Calculated properties

triclinic Ga₂MgO₆V (P1, #1)
functional: r2SCAN+U
ΔE_hull: 63 meV atom⁻¹
density ρ: 5.25 g/cc